| Crystal | Space group | System | Method | Linear specific heat coefficient γ [mJ/(mol K²)] |
|---|---|---|---|---|
| ordered Zr$_{0.5}$Ti$_{0.5}$B$_2$(11-20) surface | P6/mmm, #191 | 4.6 Å slab | PBEsol+DMFT | 3.621 |
| 1T-PdSe$_2$ | - | - | PBEsol+DMFT | 2.970 |
| TiFeCoSi | F-43m, #216 | - | PBEsol+DMFT | 23.364 |
| MgLaNi$_2$Sb$_2$ | P-3m1, #164 | constrained to the MgLaNi$_2$As$_2$ lattice | PBEsol+DMFT | 6.864 |
| Sc$_3$Ta$_2$NbC$_6$(010) surface | C2/m, #12 | 4.8 Å slab | PBEsol+DMFT | 14.76 |
| SrPtNi4 | P-6m2 | - | PBEsol+DMFT | 57.738 |
| Hg2WMoN4 | P-6m2 | - | PBEsol+DMFT | 6.784 |
| HfNbCN | R3m, #160 | - | PBEsol+DMFT | 3.372 |
| Cr5Ir | P4/mmm | at 2 GPa | PBEsol+DMFT | 19.218 |
| TaCoIr | Pmmm | - | PBEsol+DMFT | 4.611 |
| Ti$_5$Ru$_4$Al | P4/mmm, #123 | - | PBEsol+DMFT | 13.52 |
| VTiCN | I4$_1$md, #109 | - | PBEsol+DMFT | 6.136 |
| Ni$_5$Cu$_2$Au$_2$ | Immm, #71 | +2% (001) biaxial strain | PBEsol+DMFT | 80.541 |
| Co2Ag2Cu | - | (001) film, about 11 Å thick (on the ordered crystal's own axes), with In for the outermost Ag | PBEsol+DMFT | 65.65 |
| AlB$_2$ | - | (10-11)-oriented slab, about 10 Å thick, with titanium in place of the outermost aluminum | PBEsol+DMFT | 3.567 |
| CoV | Pm-3m, #221 | - | PBEsol+DMFT | 26.10 |